{"formula": "HfP2Se6", "sg": "Fdd2", "xc": "r2SCAN+rVV10", "E above hull [meV per atom]": 0.0, "cohesive energy per atom [eV/atom]": 3.90, "density ρ [g/cm3]": 4.54, "heat of formation with spin-orbit effects included [eV/atom]": -0.570}
{"formula": "GaSeBr₇", "sg": "Pc, #7", "xc": "r2SCAN+rVV10", "E above hull [meV per atom]": 0.0, "cohesive energy per atom [eV/atom]": 2.30, "density ρ [g/cm3]": 3.91}
{"formula": "Zn2BeO3", "sg": "Imm2", "xc": "r2SCAN", "E above hull [meV per atom]": 64, "cohesive energy per atom [eV/atom]": 4.56, "density ρ [g/cm3]": 5.25}
{"formula": "SnGeF₆", "sg": "C2/m, #12", "xc": "r2SCAN", "E above hull [meV per atom]": 38, "cohesive energy per atom [eV/atom]": 4.10, "density ρ [g/cm3]": 4.80, "heat of formation with spin-orbit effects included [eV/atom]": -2.539}
{"formula": "CoPSe", "sg": "Pca2₁, #29", "xc": "r2SCAN", "E above hull [meV per atom]": 22, "cohesive energy per atom [eV/atom]": 4.00, "density ρ [g/cm3]": 6.43, "experimental value": "CoPSe (pyrite type, high-pressure modification, Pa-3): density = 6.29 g/cm³ (298 K, X-ray density)"}
{"formula": "Cs2AgCdF6", "sg": "I4/mmm", "xc": "r2SCAN", "E above hull [meV per atom]": 24, "cohesive energy per atom [eV/atom]": 3.44, "density ρ [g/cm3]": 5.51}
{"formula": "K₆GeBr₈", "sg": "R-3, #148", "xc": "r2SCAN+rVV10", "E above hull [meV per atom]": 38, "cohesive energy per atom [eV/atom]": 3.10, "density ρ [g/cm3]": 3.15}
{"formula": "LiCuMnO₄", "sg": "Imma, #74", "xc": "r2SCAN+U", "E above hull [meV per atom]": 0.0, "density ρ [g/cm3]": 4.62}
{"formula": "Lu3Y13O24", "sg": "C2", "xc": "r2SCAN", "E above hull [meV per atom]": 2, "cohesive energy per atom [eV/atom]": 7.24, "density ρ [g/cm3]": 5.82}
{"formula": "FrRbTe₅", "sg": "Cm, #8", "xc": "r2SCAN+rVV10", "E above hull [meV per atom]": 8, "density ρ [g/cm3]": 5.47, "heat of formation with spin-orbit effects included [eV/atom]": -0.636}
{"formula": "BaPa₂O₆", "sg": "P-3m1, #164", "xc": "r2SCAN", "E above hull [meV per atom]": 0.0, "cohesive energy per atom [eV/atom]": 7.33, "density ρ [g/cm3]": 8.64, "heat of formation with spin-orbit effects included [eV/atom]": -3.810}
{"formula": "Ce₄Y₂O₁₁", "sg": "P-4m2, #115", "xc": "r2SCAN", "E above hull [meV per atom]": 63, "cohesive energy per atom [eV/atom]": 6.96, "density ρ [g/cm3]": 6.36}
{"formula": "Ba₂LaNbO₆", "sg": "C2/m, #12", "xc": "r2SCAN", "E above hull [meV per atom]": 0.0, "cohesive energy per atom [eV/atom]": 6.44, "density ρ [g/cm3]": 6.18}
{"formula": "TlAsO₃", "sg": "P-31c, #163", "xc": "r2SCAN+rVV10", "E above hull [meV per atom]": 0.0, "cohesive energy per atom [eV/atom]": 4.08, "density ρ [g/cm3]": 6.99, "heat of formation with spin-orbit effects included [eV/atom]": -1.258}
{"formula": "wolframite-type MgWO4", "sg": "P2/c", "xc": "r2SCAN", "E above hull [meV per atom]": 0.0, "cohesive energy per atom [eV/atom]": 6.16, "density ρ [g/cm3]": 6.89, "heat of formation with spin-orbit effects included [eV/atom]": -2.645, "experimental value": "density = 6.8 g/cm³ (monoclinic), formation enthalpy = -1516 kJ/mol (298 K)"}
{"formula": "TiOF", "sg": "P4₁2₁2, #92", "xc": "r2SCAN+U", "E above hull [meV per atom]": 23, "density ρ [g/cm3]": 3.91, "experimental value": "TiOF (rutile, P42/mnm): density = 4.22 g/cm³ (X-ray density, X-ray cell)"}
{"formula": "C12H8CoN10", "sg": "C2/m", "xc": "r2SCAN+rVV10", "E above hull [meV per atom]": 331, "cohesive energy per atom [eV/atom]": 5.12, "density ρ [g/cm3]": 1.66}
{"formula": "CaThBr6", "sg": "Pmma", "xc": "r2SCAN+rVV10", "E above hull [meV per atom]": 42, "cohesive energy per atom [eV/atom]": 4.24, "density ρ [g/cm3]": 5.38, "heat of formation with spin-orbit effects included [eV/atom]": -2.051}
{"formula": "CsDyCdSe₃", "sg": "Cmcm, #63", "xc": "r2SCAN+rVV10", "remark": "4f levels left out", "E above hull [meV per atom]": 0.0, "density ρ [g/cm3]": 5.77, "experimental value": "density = 5.755 g/cm³ (orthorhombic, 153 K, X-ray density)"}
{"formula": "RbNa₂CuS₂", "sg": "I4/mmm, #139", "xc": "r2SCAN+rVV10", "E above hull [meV per atom]": 29, "cohesive energy per atom [eV/atom]": 3.26, "density ρ [g/cm3]": 2.71}
{"formula": "C₆H₄F₃N", "sg": "P2₁2₁2₁, #19", "xc": "r2SCAN+rVV10", "E above hull [meV per atom]": 311, "cohesive energy per atom [eV/atom]": 4.99, "density ρ [g/cm3]": 1.75}
{"formula": "Cs₂LiPa₂Se₆", "sg": "C2/m, #12", "xc": "r2SCAN+rVV10", "E above hull [meV per atom]": 49, "cohesive energy per atom [eV/atom]": 4.61, "density ρ [g/cm3]": 5.33, "heat of formation with spin-orbit effects included [eV/atom]": -1.608}
{"formula": "BaAg8S5", "sg": "P21/m", "xc": "r2SCAN", "E above hull [meV per atom]": 0.0, "cohesive energy per atom [eV/atom]": 3.31, "density ρ [g/cm3]": 6.58}
{"formula": "Sr₃Ga₂(SeO₃)₆", "sg": "R-3c, #167", "xc": "r2SCAN", "E above hull [meV per atom]": 0.0, "cohesive energy per atom [eV/atom]": 4.36, "density ρ [g/cm3]": 4.46}